First-principles data

MgPdPt in Cmmm by r²SCAN => total spin moment per formula unit 0.00 μB
Ni3In2Sb in P-6m2 by r²SCAN => total spin moment per formula unit 0.00 μB
TiNiPt3 in C2/m by r²SCAN => total spin moment per formula unit 0.77 μB
LuNi2H6 (lutetium nickel hydride) in Fm-3m by r²SCAN => total spin moment per formula unit 0.00 μB
BaOs4B4 (barium osmium boride) in P42/n by BEEF-vdW => total spin moment per formula unit 0.00 μB
V3Sn2 intermetallic in R-3m by r²SCAN => total spin moment per formula unit 0.00 μB
ZnIn2SnP4 (zinc indium tin phosphide) in I-42m by r²SCAN => total spin moment per formula unit 0.00 μB
Gd4Rh7Pb6 intermetallic in Im-3m by r²SCAN => total spin moment per formula unit 28.86 μB
K4PdP2I2 in Cmcm by r2SCAN+rVV10 => total spin moment per formula unit 0.00 μB
CaCoAgGe in P4/nmm by r²SCAN => total spin moment per formula unit 0.00 μB
La3CoRh in P21/m by r²SCAN => total spin moment per formula unit 1.29 μB
neptunium dodecaboride in Fm-3m by r²SCAN => total spin moment per formula unit 3.65 μB